DFT results

At the r2SCAN+rVV10 level, amorphous Hf–Si–Al–O (17.3 at.% Hf, 12.9 at.% Si, 3.7 at.% Al and 66 at.% O) (remark: a learned potential made the glass) shows an average BEC of Al of 2.93 e, an average BEC of Hf of 4.71 e, an average BEC of O of -2.07 e and an average BEC of Si of 3.47 e.

According to r2SCAN+rVV10, amorphous Si50La33Ti17 oxide (remark: a learned potential made the glass) has an average BEC of La of 4.08 e, an average BEC of O of -2.03 e, an average BEC of Si of 3.36 e and an average BEC of Ti of 4.17 e.

According to r2SCAN+rVV10, amorphous N55Si30B15 at 2.854 g/cm³ (remark: a learned potential made the glass) has an average BEC of B of 2.16 e, an average BEC of N of -2.41 e and an average BEC of Si of 3.35 e.

According to r2SCAN+rVV10, amorphous Al–Ti–Ba–O (26.9 at.% Al, 7.5 at.% Ti, 5.1 at.% Ba and 60.5 at.% O) (remark: a learned potential made the glass) has an average BEC of Al of 2.80 e, an average BEC of Ba of 2.71 e, an average BEC of O of -1.99 e and an average BEC of Ti of 4.06 e.

At the r2SCAN+rVV10 level, amorphous La–Hf–Zr–O (17.4 at.% La, 15.9 at.% Hf, 2.9 at.% Zr and 63.8 at.% O) (remark: a learned potential made the glass) shows an average BEC of Hf of 4.81 e, an average BEC of La of 4.16 e, an average BEC of O of -2.56 e and an average BEC of Zr of 4.80 e.

At the r2SCAN+rVV10 level, amorphous Sn–Zn–Ge–O (23.3 at.% Sn, 9.1 at.% Zn, 4 at.% Ge and 63.6 at.% O) (remark: a learned potential made the glass) shows an average BEC of Ge of 3.61 e, an average BEC of O of -2.04 e, an average BEC of Sn of 4.08 e and an average BEC of Zn of 2.23 e.

According to r2SCAN+rVV10, amorphous In–Mg–O (31.2 at.% In, 11 at.% Mg and 57.8 at.% O) (remark: a learned potential made the glass) has an average BEC of In of 3.18 e, an average BEC of Mg of 2.06 e and an average BEC of O of -2.11 e.

According to r2SCAN+rVV10, amorphous Al–P–O (29.2 at.% Al, 7.7 at.% P and 63.1 at.% O) (remark: a learned potential made the glass) has an average BEC of Al of 2.75 e, an average BEC of O of -1.71 e and an average BEC of P of 3.54 e.

At the r2SCAN+rVV10 level, amorphous Si–Sr–O (29.6 at.% Si, 5.6 at.% Sr and 64.8 at.% O) (remark: a learned potential made the glass) shows an average BEC of O of -1.66 e, an average BEC of Si of 3.18 e and an average BEC of Sr of 2.38 e.